HSE06 gives BiAgO₂ [C2/m] a mean Ag–neighbor distance (2 nearest neighbors) of 2.064 Å.